GaZn$_{2}$SrSi [I4mm, tetragonal] by PBEsol → unit cell volume (10 atoms) 189.3 Å³
Sn$_{4}$CuCo$_{2}$ [R$\bar{3}$m, rhombohedral] by r2SCAN → unit cell volume (hexagonal axes) 385.9 Å³, number of formula units Z 3
TaTiSc$_{2}$N$_{5}$ [Cm, monoclinic] by PBEsol → unit cell volume (Z = 2) 206.8 Å³, volume per atom 11.49 Å³
InLiAs [P$\bar{3}$m1, trigonal] by r2SCAN → unit cell volume (6 atoms) 136.9 Å³
InNi$_{2}$Zr$_{2}$ [Cmmm, orthorhombic] by r2SCAN → unit cell volume 176.3 Å³, number of atoms in the cell 10, volume per atom 17.63 Å³
PdTbAs [Pnma, orthorhombic] by r2SCANh → unit cell volume (Z = 4) 230.6 Å³, volume per atom 19.22 Å³
GaAgTe$_{2}$ [P$\bar{4}$m2, tetragonal] by N12 → unit cell volume (4 atoms) 121.1 Å³
SnO2 [Fd-3m] by r2SCAN+rVV10 → unit cell volume (24 atoms) 685.4 Å³, volume per atom 28.56 Å³